Simulation summary

PET-OMAD-S (machine-learned potential) gives Si7Ge9 (P3m1) a V/N of 21.4 Å^3/atom.
r2SCAN+U shifted to the HSE06 gap predicts that CoGa2GeO6 (C2/c) has a refractive index n (λ → ∞) of 1.91, a clamped-ion dielectric permittivity ε(∞) of 3.66, a 589 nm refractive index of 1.95, a double refraction at long wavelengths of 0.038, a birefringence at a wavelength of 589 nm of 0.037 and a direct-transition absorption onset at α = 1 × 10⁴ cm⁻¹ of 3.83 eV.